First-principles data

4H-ZnS (space group No. 186)
functional: LDA
unit cell volume (8 atoms): 149.7 Å³

Sn5Se4 (space group I4/m)
functional: r2SCAN
unit cell volume (18 atoms): 544.8 Å³

potassium barium platinum oxide (K2BaPtO4) (space group No. 119)
functional: r2SCAN+D3(BJ)-ATM
unit cell volume: 273.7 Å³
number of atoms in the cell: 16
volume per atom: 17.10 Å³

RhPt4Au4 intermetallic (space group No. 139)
functional: r2SCAN
unit cell volume (Z = 2): 288.9 Å³

CsBaCl3 (space group P4/mbm)
functional: r2SCAN+rVV10
unit cell volume (Z = 2): 390.8 Å³

hafnium nickel arsenide (HfNi6As) (space group No. 123)
functional: PBEsol
unit cell volume: 93.86 Å³
number of atoms in the cell: 8

ZrSi2O6 (space group C2)
functional: PET-MAD-S 1.6 (machine-learned potential)
unit cell volume (18 atoms): 280.1 Å³

cesium tin selenide (Cs2SnSe3) (space group No. 12)
functional: HSE06
unit cell volume (Z = 4): 1012 Å³

Fe3MnB2 (space group Fmm2)
functional: PET-OMat-S (machine-learned potential)
unit cell volume (Z = 4): 216.5 Å³

BaAl2ZrO6 (space group I-42m)
functional: PBEsol
unit cell volume (Z = 2): 212.8 Å³

vanadium iron boride (VFeB6) (space group No. 31)
functional: r2SCAN
unit cell volume: 472.3 Å³
number of atoms in the cell: 64

LaPbS2Cl (space group No. 11)
functional: PBEsol
unit cell volume: 330.9 Å³
number of formula units Z: 2